Calculated properties

PdPbAs in F-43m, No. 216 by a learned potential, on a structure that the potential relaxed and DFT didn't => mean atomic volume of the structure optimised with a machine-learned potential and not with DFT 21.52 Å^3/atom, MLIP formation energy (MLIP-relaxed structure, no DFT relaxation) -0.122 eV/atom, ΔE_MLIP vs. competing phases (MLIP-relaxed, not DFT-relaxed) 188 meV per atom
YTe2I in Cmcm, No. 63 by a learned potential, on a structure that the potential relaxed and DFT didn't => mean atomic volume of the structure optimised with a machine-learned potential and not with DFT 31.18 Å^3/atom, MLIP formation energy (MLIP-relaxed structure, no DFT relaxation) -1.035 eV/atom, ΔE_MLIP vs. competing phases (MLIP-relaxed, not DFT-relaxed) 239 meV per atom
AgSn5As3P in R3m, No. 160 by a learned potential, on a structure that the potential relaxed and DFT didn't => mean atomic volume of the structure optimised with a machine-learned potential and not with DFT 22.95 Å^3/atom, MLIP formation energy (MLIP-relaxed structure, no DFT relaxation) -0.030 eV/atom, ΔE_MLIP vs. competing phases (MLIP-relaxed, not DFT-relaxed) 53 meV per atom
Li2TiB2O6 in R-3 by a learned potential, on a structure that the potential relaxed and DFT didn't => mean atomic volume of the structure optimised with a machine-learned potential and not with DFT 8.76 Å^3/atom, MLIP formation energy (MLIP-relaxed structure, no DFT relaxation) -2.809 eV/atom, ΔE_MLIP vs. competing phases (MLIP-relaxed, not DFT-relaxed) 49 meV per atom
Ho2Cu2GaSi in P3m1, No. 156 by a learned potential, on a structure that the potential relaxed and DFT didn't => mean atomic volume of the structure optimised with a machine-learned potential and not with DFT 18.40 Å^3/atom, MLIP formation energy (MLIP-relaxed structure, no DFT relaxation) -0.588 eV/atom, ΔE_MLIP vs. competing phases (MLIP-relaxed, not DFT-relaxed) 29 meV per atom
Zr3CdAl in Cmmm, No. 65 by a learned potential, on a structure that the potential relaxed and DFT didn't => mean atomic volume of the structure optimised with a machine-learned potential and not with DFT 20.60 Å^3/atom, MLIP formation energy (MLIP-relaxed structure, no DFT relaxation) -0.276 eV/atom, ΔE_MLIP vs. competing phases (MLIP-relaxed, not DFT-relaxed) 27 meV per atom
Cs20K6Si6O25 in R-3 by a learned potential, on a structure that the potential relaxed and DFT didn't => mean atomic volume of the structure optimised with a machine-learned potential and not with DFT 23.66 Å^3/atom, MLIP formation energy (MLIP-relaxed structure, no DFT relaxation) -2.152 eV/atom, ΔE_MLIP vs. competing phases (MLIP-relaxed, not DFT-relaxed) 46 meV per atom
Y3Pd2Ga5Al4 in Immm, No. 71 by a learned potential, on a structure that the potential relaxed and DFT didn't => mean atomic volume of the structure optimised with a machine-learned potential and not with DFT 18.21 Å^3/atom, MLIP formation energy (MLIP-relaxed structure, no DFT relaxation) -0.729 eV/atom, ΔE_MLIP vs. competing phases (MLIP-relaxed, not DFT-relaxed) 30 meV per atom
ScMnSb in P-62m, No. 189 by a learned potential, on a structure that the potential relaxed and DFT didn't => mean atomic volume of the structure optimised with a machine-learned potential and not with DFT 19.57 Å^3/atom, MLIP formation energy (MLIP-relaxed structure, no DFT relaxation) -0.602 eV/atom, ΔE_MLIP vs. competing phases (MLIP-relaxed, not DFT-relaxed) 107 meV per atom
CaBe2Al3 in P6/mmm, No. 191 by a learned potential, on a structure that the potential relaxed and DFT didn't => mean atomic volume of the structure optimised with a machine-learned potential and not with DFT 16.34 Å^3/atom, MLIP formation energy (MLIP-relaxed structure, no DFT relaxation) -0.030 eV/atom, ΔE_MLIP vs. competing phases (MLIP-relaxed, not DFT-relaxed) 139 meV per atom
KAu2Bi4 in I4/mmm by a learned potential, on a structure that the potential relaxed and DFT didn't => mean atomic volume of the structure optimised with a machine-learned potential and not with DFT 37.02 Å^3/atom, MLIP formation energy (MLIP-relaxed structure, no DFT relaxation) 0.107 eV/atom, ΔE_MLIP vs. competing phases (MLIP-relaxed, not DFT-relaxed) 259 meV per atom
PbLaYO2 in C2/m by a learned potential, on a structure that the potential relaxed and DFT didn't => mean atomic volume of the structure optimised with a machine-learned potential and not with DFT 21.46 Å^3/atom, MLIP formation energy (MLIP-relaxed structure, no DFT relaxation) -2.827 eV/atom, ΔE_MLIP vs. competing phases (MLIP-relaxed, not DFT-relaxed) 35 meV per atom